r²SCAN+rVV10 predicts that As$_2$Se$_2$S (space group C2/m, monoclinic) has a cell volume V (20 atoms) of 474.2 Å³. r²SCAN+rVV10 predicts that ScHf$_3$Si$_4$ (space group Pmm2, orthorhombic) has a cell volume V of 135.8 Å³ and a number of atoms in the cell of 8. DFT (r2SCAN) predicts that La3AlC3 (space group P21/c) has a cell volume V of 527.0 Å³ and a number of formula units Z of 4. HSE12s gives NbRuMo$_2$ (space group Imm2, orthorhombic) a cell volume V (Z = 2) of 122.9 Å³. DFT-PBEsol gives YPb$_2$ (space group Cmcm, orthorhombic) a cell volume V of 329.5 Å³ and a number of formula units Z of 4. DFT-PBEsol gives SnPbSi2O8 (space group Cmmm) a cell volume V (24 atoms) of 248.8 Å³. HSE12s predicts that Ba$_2$Sr$_2$SiGe (space group P-4m2, tetragonal) has a cell volume V of 243.1 Å³ and a number of formula units Z of 1. r²SCAN+rVV10 predicts that LiAuI$_2$ (space group P3$_2$21, trigonal) has a cell volume V of 385.6 Å³ and a number of formula units Z of 3. DFT (r2SCAN) predicts that ScPdAuZn (space group F-43m, cubic) has a cell volume V (16 atoms) of 264.6 Å³ and a volume per atom of 16.54 Å³. DFT-PBE predicts that AuAsSn$_2$O$_6$ (space group Pmm2, orthorhombic) has a cell volume V (10 atoms) of 136.7 Å³ and a volume per atom of 13.67 Å³. RPBE predicts that α-NiS (space group P6$_3$/mmc, hexagonal) has a cell volume V of 54.50 Å³ and a number of atoms in the cell of 4. BLYP gives MgPb$_2$SnS$_4$ (space group P2/m, monoclinic) a cell volume V (Z = 1) of 206.3 Å³. PBE+D4 predicts that BaAg$_2$Se$_2$ (space group I4/mmm, tetragonal) has a cell volume V of 242.8 Å³ and a number of formula units Z of 2. r²SCAN+U gives Sr$_6$Fe$_4$O$_{13}$ (space group Cmmm, orthorhombic) a cell volume V of 607.2 Å³, a number of atoms in the cell of 46 and a volume per atom of 13.20 Å³. DFT-PBE predicts that Na$_3$AuCl$_4$ (space group I4/mmm, tetragonal) has a cell volume V (16 atoms) of 362.7 Å³. HSE06+D3(BJ) gives Zr$_2$SSe$_2$Te (space group Pm, monoclinic) a cell volume V of 147.9 Å³ and a number of atoms in the cell of 6.